Computed values

compound, space group, theory, remark, result
Ba₅RhIn, "C2/c, No. 15", DFT-r2SCAN, -, nearest neighbours (Ba–Rh) 2.98 Å; nearest neighbours (Ba–In) 3.59 Å
Ni₃RhAl₈, "Pm-3m, No. 221", vdW-DF-cx, doubtful: it includes the strain energy of another functional's geometry, energy of mixing from RhAl2 and NiAl2 in the Fm-3m structure 4.889 meV/atom
DyFe₃B₂, "P6/mmm, No. 191", PET-OMat-S (machine-learned potential), -, volume 11.2 Å³/atom
Cs₂ZrAg₂Po₄, "C222, No. 21", r2SCAN+rVV10, -, "electrons per atom (filled shells, Po 6p) 4.7; band centre from the valence band top (filled shells, Po 6p) -1.97 eV"
Ca₂VO₄Br, "Pbcm, No. 57", DFT-r2SCAN, -, quadrupole coupling size (Br) 49.0 MHz; highest NQR line (Br) 27.7 MHz
MgHF, "I4₁md, No. 109", RPA@r2SCAN, -, energy relative to the Pmn21 order -7.035 meV/atom
Ti9C2N4, P-3c1, DFT-r2SCAN, -, reflectance (450 nm) 44 %; reflectance (550 nm) 48 %; reflectance (633 nm) 51 %; reflectance (650 nm) 51 %
Hf₃Ni₂Rh₂As₄, "Pm, No. 6", DFT-r2SCAN, -, plasma frequency 2.14 eV; rms Fermi velocity 2.31 ×10⁵ m/s; resistivity times mean free path 26.4 ×10⁻¹⁶ Ω m²; lowest plasma frequency 1.28 eV; highest plasma frequency 2.74 eV; resistivity times mean free path along best axis 16.4 ×10⁻¹⁶ Ω m²